Simulation summary

r²SCAN+rVV10 run on C15H14FNO4 (No. 7) finished: m_e* at 3° from c = 5.0 m0, electron effective mass along b = 16 m0, electron effective mass at 3° from the normal to the bc plane = 36 m0
r²SCAN+U run on SrSnVF6 (No. 163) finished: electron mass m* in the basal (ab) plane = 1.5 m0, m_e* along c = 0.63 m0